DFT results

HSE06 hybrid DFT gives Ti substituting for vanadium in alphaII-vanadyl phosphate an ε(2+/+) − E_v of 0.53 eV, an E_c − ε(2+/+) of 2.58 eV, an ε(+/0) − E_v of 0.76 eV, an E_c − ε(+/0) of 2.34 eV, an ε(0/-) − E_v of 0.78 eV and an E_c − ε(0/-) of 2.32 eV.

r2SCAN meta-GGA predicts that CoNi4Al5 in P3m1, no. 156 (at 2 gigapascals) (remark: doubtful) has a mean atomic volume of 12.4 Å3/atom.

r2SCAN meta-GGA predicts that LaIrIn4Ga in P4/mmm, no. 123 has an In 5s orbital occupancy per atom of 1.1, a barycentre of the filled part of the In 5s band referenced to the Fermi energy of -5.75 eV, an In 5p orbital occupancy per atom of 1.8, a barycentre of the filled part of the In 5p band referenced to the Fermi energy of -3.32 eV, a Ga 4s orbital occupancy per atom of 1.2 and a barycentre of the filled part of the Ga 4s band referenced to the Fermi energy of -5.79 eV.

r2SCAN+rVV10 predicts that RbGaZrCl6 in P-31c, no. 163 has an EFG V_zz (Cl) of 4.86 ×10²¹ V/m², an EFG asymmetry parameter η at the Cl site of 0.74, a Cl NQCC (absolute value) of 9.60 MHz and a highest zero-field quadrupole resonance frequency of the Cl nuclei of 5.22 MHz.